Computed values

formula  symmetry  functional  states at the Fermi level [per eV per atom]
La3PdN  Pnma  DFT (r2SCAN)  0.86
Cu2GaTe3  Cc  r2SCAN+rVV10  0.40
ZnAu₂Mg₂  P4/mbm, #127  DFT (r2SCAN)  0.30
CaHfPt  P4/nmm  DFT (r2SCAN)  0.77
Sr2PtGa3Al4  P-4m2  DFT (r2SCAN)  0.30
AlPt₈Pd₂  Immm, #71  DFT (r2SCAN)  0.84
MnLaC₂  Cc, #9  DFT (r2SCAN)  0.34
Sn₂InMg₂  P4/mbm, #127  DFT (r2SCAN)  0.34
Mo₂Nb₂Hf  Cmcm, #63  DFT (r2SCAN)  1.08
CuBaN  C2/c, #15  DFT (r2SCAN)  0.024
Zr₆C₃O₂  C2/m, #12  DFT (r2SCAN)  0.27
Ag₂YLa₂  P4/mbm, #127  DFT (r2SCAN)  1.15